Formula; Symmetry; Theory; Remark; Mixing energy relative to AgCu₂PS₄ and AgCu₂AsS₄ in the Pmn21 structure [meV atom⁻¹]
Ag2Cu4AsPS8; Pm; MS-PBEl; doubtful: it includes the strain energy of another functional's geometry; 1.985